Calculated properties

Ba2SnF8 [C2/m]; DFT (r2SCAN); gap slope with pressure: 12.1 meV/GPa; computed gap slope with log volume: -0.59 eV; computed least direct gap slope with log volume: -0.63 eV; hydrostatic bulk modulus: 48.6 GPa